Calculated properties

When Cu6PNbS8 [#115] is calculated with hybrid DFT (HSE06), the calculated band gap is 2.54 eV.
We ran DD-RSH-CAM on CdSnSeO6 [#149] and found that its calculated band gap is 4.31 eV.
We ran DFT-PBEsol on cubic ZrO2 [#225] and found that its calculated band gap is 3.33 eV. As measured, it has a band gap of 5.8 eV (cubic fluorite, indirect).
We ran PBEsol0 on Cu2HgGeS4 [#42] and found that its calculated band gap is 1.77 eV. Experimentally, Cu2HgGeS4 (high-temperature orthorhombic, Pmn21) has a band gap of 1.6 eV.
We ran hybrid DFT (HSE06) on a randomly substituted solid solution of Ba2Ir0.467Sn0.533O4 [#139] and found that its calculated band gap is 1.28 eV.
When C23H16O [#2] is calculated with r²SCAN+rVV10, the calculated band gap is 2.52 eV.
We ran DFT (r2SCAN) on the (100) surface of ZrNi2Al5 [I4/mmm] (6.0 Å film) and found that its calculated band gap is 0.00 eV.
We ran r²SCAN+D3(BJ) on HfTi3O8 [#10] and found that its calculated band gap is 2.40 eV.
We ran hybrid DFT (HSE06) on Ag2TcO2F4 [#12] and found that its calculated band gap is 1.86 eV.
We ran HSE12 on CsRb2RhF6 [#148] and found that its calculated band gap is 5.49 eV.
We ran DFT-PBEsol on ZnTiCl6 [#148] and found that its calculated band gap is 1.73 eV.
When Rb2PbZr3O8 [#160] is calculated with hybrid DFT (HSE06), the calculated band gap is 4.86 eV.